Simulation summary

With PET-OMAD-S (machine-learned potential), we obtain for In5Br3I2 in C2/m a formation energy of -0.6 eV atom⁻¹. With r²SCAN, we obtain for CaLaNi2In4 in Amm2 a formation energy of -0.5 eV atom⁻¹. With r²SCAN+rVV10, we obtain for C23H16O in P-1, triclinic a formation energy of 0.0 eV atom⁻¹. Calculations on In3PdMg in P21/c, monoclinic with r²SCAN yield a formation energy of -0.3 eV atom⁻¹. Calculations on In2Pd4GdMg in R-3m, rhombohedral with mBEEF (remark: doubtful: it includes the strain energy of another functional's geometry) yield a formation energy of -0.8 eV atom⁻¹. Calculations on Ni4PtHf in F-43m, cubic with RPA@PBEsol (remark: doubtful: it includes the strain energy of another functional's geometry) yield a formation energy of -0.5 eV atom⁻¹. Calculations on rutile MgF2 with OFR2 yield a formation energy of -3.5 eV atom⁻¹. In the lab, it shows a formation enthalpy of -1124.2 kJ/mol (298 K). With r²SCAN, we obtain for Cs3CaTc2O8 in P-3m1 a formation energy of -2.0 eV atom⁻¹. Calculations on PdRb2P2 in Cmcm, orthorhombic with r²SCAN yield a formation energy of -0.6 eV atom⁻¹. With PET-MAD-S 1.6 (machine-learned potential), we obtain for InScAg2S4 in P2221, orthorhombic (periodic 2/2 multilayer) a formation energy of -1.0 eV atom⁻¹. Calculations on Rh3Sr2Sb2 in C2/m, monoclinic with r²SCAN yield a formation energy of -0.6 eV atom⁻¹. Calculations on NpCs2O4 in I4/mmm, tetragonal with r²SCAN+rVV10 yield a formation energy of -2.7 eV atom⁻¹. Experiment gives NpCs2O4 (I4/mmm) a formation enthalpy of -1788.1 kJ/mol (298.15 K). With r²SCAN+U, we obtain for CoNaFr2F6 in C2/m, monoclinic a formation energy of -2.7 eV atom⁻¹. With r²SCAN, we obtain for Al3Pd2Nb in P4/mmm, tetragonal a formation energy of -0.7 eV atom⁻¹. Calculations on Sn2Pb2SSe3 in Pmm2, orthorhombic with LDA (remark: doubtful: it includes the strain energy of another functional's geometry) yield a formation energy of -0.5 eV atom⁻¹. Calculations on Cd2Hg2BeS5 in Imm2, orthorhombic with GGA-PBEsol yield a formation energy of -0.5 eV atom⁻¹. With GGA-PBEsol, we obtain for NiNaO2 in P21/c, monoclinic a formation energy of -1.2 eV atom⁻¹. Calculations on C4H5N3S in P-1 with SOGGA11 (remark: doubtful: it includes the strain energy of another functional's geometry) yield a formation energy of 0.1 eV atom⁻¹. With MS-B86bl, we obtain for Pb4Te2BrCl3 in Cm (remark: doubtful: it includes the strain energy of another functional's geometry) a formation energy of -0.7 eV atom⁻¹. Calculations on NiIrZrZn in F-43m, cubic with HSE06 yield a formation energy of -0.6 eV atom⁻¹. Calculations on Ag2SiO3 in Pca21 with r²SCAN+rVV10 yield a formation energy of -1.6 eV atom⁻¹. Calculations on AgPt8Rh2 in C2/m, monoclinic with r²SCAN yield a formation energy of 0.0 eV atom⁻¹. Calculations on CuNiLa2As2 in P-6m2, hexagonal with AM05 yield a formation energy of -1.0 eV atom⁻¹. Calculations on C7H8N2OS2 in P-1, triclinic with r²SCAN+rVV10 yield a formation energy of 0.0 eV atom⁻¹.